## Ba₃Sc₂Cr₂As₂O₅ (I4/mmm)
r2SCAN results
volume: 17.9 Å³/atom

## Pb2HfTiO6 (I4mm)
r2SCAN results
volume: 13.4 Å³/atom

## YPt₂Al (Fm3̄m)
r2SCAN results
volume: 17.9 Å³/atom

## Sr₂Fe₃RhSi₄ (P4̄m2)
r2SCAN results
volume: 17.6 Å³/atom